Task: estimate the r²SCAN result for Mg3Cu8Sn (R3m, rhombohedral).
Answer: CIELAB lightness L* 86, CIE 1976 a* coordinate 0.00, colour coordinate b* 3 and chroma in the CIE L*a*b* colour space 3

Q: What does r²SCAN+rVV10 give for VSbF10 (P-1, triclinic)?
A: The CBM effective mass is 19.00 m_0.